Sr<sub>3</sub>AcMn<sub>2</sub>O<sub>8</sub> in Amm2, temp. 300 K / r²SCAN+U / median mean free path Λ of thermal energy carriers: 31 nm / median speed of heat-carrying phonons: 3.1 km s⁻¹ / median lifetime of heat-carrying phonons: 11 ps